Calculated properties

Formula & Space group & Theory & Result \\
\hline
scandium vanadium iridium boride ScVIr5B3 & #65 & GGA-PBE & cell volume V 515.6 Å³; number of atoms in the cell 40; volume per atom 12.89 Å³ \\
NCl5 & #160 & rev-vdW-DF2 & conventional cell volume (hexagonal axes, 18 atoms) 433.6 Å³ \\
SrScRh6B4 & Pmmm & r²SCAN & unit cell volume (Z = 1) 156.1 Å³; volume per atom 13.01 Å³ \\
intermetallic RhPd4Ni4 & #139 & GGA-PBEsol & unit-cell volume (Z = 2) 230.1 Å³ \\
scandium iridium carbide Sc3IrC4 & #71 & r²SCAN & volume of the conventional unit cell 186.2 Å³; number of atoms in the cell 16; volume per atom 11.64 Å³ \\
LaTa2W2O11Cl2 & #139 & r2SCAN+D4 & cell volume 563.4 Å³; number of atoms in the cell 36 \\
Ca(N3)2 & Fd-3m & r²SCAN & volume of the conventional unit cell (56 atoms) 4095 Å³ \\
zinc indium scandium oxide Zn3InScO6 & #160 & r²SCAN & unit cell volume (hexagonal axes, 33 atoms) 414.6 Å³; volume per atom 12.56 Å³ \\
Na3Mg2BiO6 & C2/m & GGA-PBEsol & volume of the conventional unit cell (24 atoms) 278.3 Å³ \\
intermetallic ScZrRuPt & #216 & r²SCAN & cell volume (Z = 4) 279.7 Å³; volume per atom 17.48 Å³ \\
ytterbium platinum phosphide YbPtP & #187 & r²SCAN & cell volume (Z = 1) 57.33 Å³ \\
IrCu & R-3m & r²SCAN & conventional cell volume (hexagonal axes) 78.97 Å³; number of atoms in the cell 6; volume per atom 13.16 Å³ \\
lithium calcium silicide Li2CaSi & #123 & GGA-PBE & unit cell volume 83.48 Å³; number of atoms in the cell 4 \\
Ba2Te2SeS & P1 & r²SCAN & volume of the unit cell 221.0 Å³; number of formula units Z 1; volume per atom 36.83 Å³ \\
hafnium titanium nitride HfTiN2 & #123 & GGA-PBE & unit-cell volume 43.19 Å³; number of formula units Z 1 \\
SnGeSSe & Pmc21 & rev-vdW-DF2 & volume of the unit cell 194.0 Å³; number of atoms in the cell 8 \\
scandium palladium arsenide ScPdAs2 & #129 & GGA-PBEsol & volume of the conventional unit cell 136.8 Å³; number of atoms in the cell 8; volume per atom 17.10 Å³ \\
rhombohedral BaTiO3 & - & WC & cell volume (hexagonal axes) 191.0 Å³; number of atoms in the cell 15; volume per atom 12.74 Å³ \\
erbium gold telluride Er7Au2Te2 & #44 & GGA-PBE & unit cell volume 601.5 Å³; number of formula units Z 2; volume per atom 27.34 Å³ \\
NiCrO(PO4) & #15 & r2SCAN+U & unit cell volume 342.4 Å³; number of atoms in the cell 32; volume per atom 10.70 Å³ \\
cadmium zinc sulfide CdZn2S3 & #156 & HSE & unit cell volume 261.6 Å³; number of atoms in the cell 12 \\
Sc2MgGe2 & P4/mbm & GGA-PBEsol & unit-cell volume 188.5 Å³; number of formula units Z 2 \\
cesium potassium sodium sulfide Cs6KNaS4 & #121 & GGA-PBEsol & unit cell volume 954.5 Å³; number of formula units Z 2; volume per atom 39.77 Å³ \\
CsKSb2O4 & C2 & SevenNet-0 (machine-learned potential) & volume of the unit cell 374.8 Å³; number of atoms in the cell 16 \\